| Formula | Space group | Method | Result |
|---|---|---|---|
| C15H16N2S | P-1 | r2SCAN+rVV10 | S-site Vzz 21.6 ×10²¹ V/m²; S-site field-gradient asymmetry parameter 0.56; abs(CQ) for S 36.2 MHz; max. NQR freq. (S) 19.0 MHz |
| C14H10Cl2Cu2N4 | P21/c | r2SCAN+rVV10 | density of states effective mass of holes 27 m_e; 300 K effective density of valence-band states NV 3.4e+21 cm^-3; energy separation between the two highest valence bands 0.00 eV |
| SrRa3Si2O8 | P-3m1 | hybrid DFT (HSE06) | theoretical direct band gap 5.63 eV |
| Pt3Nb5 | Cmmm | HSE03 | V/N 16.6 Å³ per atom |